First-principles data

perovskite CaRhO3 in #62 | HSE06 | calculated energy gap 0.48 eV